{"compound": "monoclinic IrY2SrO6", "space_group": "P21/c", "method": "r2SCAN", "net magnetic moment μ [μB/atom]": 0.00}